First-principles data

tetragonal Pd2Cu (space group #139); r²SCAN; lowest q = 0 optical phonon frequency ν_opt (minus sign if imaginary) 122.1 cm⁻¹; linear CTE α_avg (300 K) 12.41 ×10⁻⁶ K⁻¹; Grüneisen parameter at 300 K 2.271; isobaric heat capacity at 300 K 75.06 J/(mol K); S(298.15 K) 106.83 J/(mol K)
orthorhombic IrAsTe (space group #31); r²SCAN; lowest q = 0 optical phonon frequency ν_opt (minus sign if imaginary) 99.33 cm⁻¹; linear CTE α_avg (300 K) 6.242 ×10⁻⁶ K⁻¹; Grüneisen parameter at 300 K 1.439; isobaric heat capacity at 300 K 70.74 J/(mol K); S(298.15 K) 94.23 J/(mol K)
rhombohedral NiTiSi4 (space group #166); GGA-PBEsol; lowest q = 0 optical phonon frequency ν_opt (minus sign if imaginary) 157.9 cm⁻¹; linear CTE α_avg (300 K) 8.288 ×10⁻⁶ K⁻¹; linear thermal expansivity normal to the c-axis at 300 K 7.723 ×10⁻⁶ K⁻¹; αc at 300 K 9.420 ×10⁻⁶ K⁻¹; Grüneisen parameter at 300 K 1.430; isobaric heat capacity at 300 K 129.84 J/(mol K)
A15 trimolybdenum silicide (Mo3Si); GGA-PBEsol; lowest q = 0 optical phonon frequency ν_opt (minus sign if imaginary) 145.6 cm⁻¹; linear CTE α_avg (300 K) 5.726 ×10⁻⁶ K⁻¹; Grüneisen parameter at 300 K 1.776; isobaric heat capacity at 300 K 91.44 J/(mol K); S(298.15 K) 100.48 J/(mol K) [experiment: linear thermal expansion coefficient = 7.11 10⁻⁶/K (cubic), heat capacity = 22.23 cal/(mol K) (298 K), standard entropy = 25.4 cal/(mol K) (298 K)]